We ran r²SCAN + SOC on α-MoSi2 (I4/mmm) (remark: The undoped crystal's own electrons and holes change the coefficient by 10 μV/K or more up to 10²¹ per cm³ at 300 K, up to 10²¹ at 600 K and up to 10²¹ at 900 K, and the second set's often at heavier doping and lower temperature too. Those values hang on the overlap, and on giving electrons and holes the same relaxation time. HSE06 gives these bands no gap) and found that its S_undoped(300 K) is 0 μV/K, its S_undoped(600 K) is 0 μV/K and its S_undoped(900 K) is 1 μV/K.